| Compound | Symmetry | Functional | r2SCAN+U isobaric heat capacity at 300 K [J/(mol K)] |
|---|---|---|---|
| Rb2NiMnCl6 | P4/mmm, no. 123 | r2SCAN+U+rVV10, quasi-harmonic to first order, at constant pressure | 247 |
| NiAlCrO4 | P4122, no. 91 | r2SCAN+U, quasi-harmonic to first order, at constant pressure, with the electrons' part, if any | 123.9 |